First-principles data

Ba5MgS6 in No. 12 / SevenNet-0 (machine-learned potential) / bulk modulus B 42 GPa
Sc5Ir4Ga in No. 123 / r²SCAN / bulk modulus B 149 GPa
Cs2Zr(BO3)2 in No. 166 / r²SCAN+rVV10 / bulk modulus B 60 GPa
Ag5Zn6 in No. 71 / r²SCAN / bulk modulus B 95 GPa
In2AsS in No. 123 / r²SCAN / bulk modulus B 72 GPa
HgCd2ZnSe4 in No. 111 / r²SCAN+rVV10 / bulk modulus B 57 GPa
C22H26Br2N2O2 in No. 2 / r²SCAN+rVV10 / bulk modulus B 13 GPa
Cu2InBS4 in I-4 / PBEsol / bulk modulus B 96 GPa